Calculated properties

Within GGA-PBEsol, tetragonal CdCuO₂ (P4/mmm) is found to have a conventional cell volume of 45.32 Å³ and a number of formula units Z of 1. Within GGA-PBEsol, tetragonal AlBi₂GaSn (I-4m2) is found to have a unit cell volume of 254.5 Å³ and a number of formula units Z of 2. monoclinic BaGeSi (P2/c) was studied in r²SCAN, where its unit-cell volume equals 320.6 Å³ and its number of formula units Z equals 4. Pb2SnGeTe4 (Cm) was studied in HSE, where its unit cell volume equals 520.2 Å³, its number of formula units Z equals 2 and its volume per atom equals 32.51 Å³. SnSe (I4/m) was studied in optPBE-vdW, where its volume of the unit cell equals 558.3 Å³ and its number of formula units Z equals 8. Within r²SCAN, orthorhombic Ca₂GeIn₂Sr (Cmcm) is found to have a volume of the unit cell of 730.8 Å³ and a number of formula units Z of 4. tetragonal CoFeNi₂ (P4/mmm) was studied in MACE-MPA-0 (machine-learned potential), where its unit cell volume (Z = 1) equals 44.87 Å³. monoclinic CsCuSe₂ (P2₁/c) was studied in r²SCAN, where its unit cell volume equals 463.5 Å³ and its number of formula units Z equals 4. Within GGA-PBEsol, tetragonal AgCdY₂ (P4/mmm) is found to have a cell volume V of 96.10 Å³, a number of atoms in the cell of 4 and a volume per atom of 24.02 Å³. hexagonal TaTe (P-6m2) was studied in r2SCAN+SOC, where its unit cell volume (2 atoms) equals 42.78 Å³. Within GGA-PBEsol, tetragonal Ni₂PdPt₂Ru (I-4m2) is found to have a volume of the conventional unit cell of 316.6 Å³ and a number of atoms in the cell of 24. rock-salt RbBr (Fm-3m) was studied in r2SCAN+D3(BJ), where its cell volume V (8 atoms) equals 323.4 Å³.